First-principles data

amorphous Ge0.7Si0.3O1.71N0.19 on 4H-SiC
functional: dielectric-dependent PBE0
remark: a learned potential made the glass
calculated insulator band gap: 6.298 eV

film of YCo$_{5}$(11-21) on HfPdSn(100)
functional: r2SCAN+rVV10 with HSE06 band edges
remark: this method failed a lab check: a barrier's change between two metals on one substrate
electron Schottky barrier: 0.382 eV
hole Schottky barrier: 0.199 eV

hexagonal ordered W$_{0.75}$Mo$_{0.25}$Se$_{2}$ in P-6m2, no. 187
functional: r2SCAN+rVV10
formation energy from the elements: -0.65 eV/atom

Ag2Al5 in C2/m
functional: r2SCAN meta-GGA
bulk modulus K: 98 GPa